DFT-r2SCAN run on HfPZr (No. 62) finished: DOS at the Fermi level = 0.59 per eV per atom
DFT-r2SCAN run on GeScSm (No. 139) finished: DOS at the Fermi level = 0.51 per eV per atom
DFT-r2SCAN run on GaSb₆Zr₁₀ (No. 162) finished: DOS at the Fermi level = 0.49 per eV per atom
DFT-r2SCAN run on B₄MoSc (No. 191) finished: DOS at the Fermi level = 0.31 per eV per atom
DFT-r2SCAN run on PSc₂Te (No. 166) finished: DOS at the Fermi level = 0.45 per eV per atom
DFT-r2SCAN run on UIr3 (Pm-3m) finished: DOS at the Fermi level = 0.97 per eV per atom
DFT-r2SCAN run on Ga₂MgPt₄Zn (No. 166) finished: DOS at the Fermi level = 0.41 per eV per atom
DFT-r2SCAN run on Cu₂Ge₄Sc₃ (No. 12) finished: DOS at the Fermi level = 0.28 per eV per atom
DFT-r2SCAN run on Ni₂Si₂Tm (No. 139) finished: DOS at the Fermi level = 0.60 per eV per atom
DFT-r2SCAN run on Ag₄Au₂Pd (No. 65) finished: DOS at the Fermi level = 0.27 per eV per atom
DFT-r2SCAN run on Ag₂Al₆Ca₃In (No. 166) finished: DOS at the Fermi level = 0.38 per eV per atom
DFT-r2SCAN run on Ni₁₂P₇Y₂ (No. 147) finished: DOS at the Fermi level = 0.51 per eV per atom